## ZnMg<sub>5</sub>O<sub>6</sub> (P-6m2, no. 187)
PBEsol results
median energy of the optical transitions: 9.535 eV

## Cs<sub>4</sub>Au<sub>2</sub>PBi (Amm2, no. 38), on the lattice of Cs4Ag2PBi
r2SCAN results
median energy of the optical transitions: 3.329 eV

## ZrHf<sub>2</sub>SiSe<sub>8</sub> (P-42m, no. 111)
r2SCAN results
median energy of the optical transitions: 3.495 eV

## Y<sub>2</sub>S<sub>2</sub>Te (I4/mmm, no. 139), on the lattice of Bi2S2Te
PBEsol results
median energy of the optical transitions: 3.400 eV

## SnMg<sub>2</sub>GeO<sub>6</sub> (C2/m, no. 12), 1 + 1 superlattice
revM11 results
median energy of the optical transitions: 18.39 eV

## CdCu<sub>2</sub>SiSe<sub>4</sub> (I-42m, no. 121)
r2SCAN results
median energy of the optical transitions: 4.560 eV

## rock-salt MgSe (Fm-3m)
M06-SX results
median energy of the optical transitions: 7.031 eV

## Y5Ga3N8 (C222)
TASK results
median energy of the optical transitions: 6.774 eV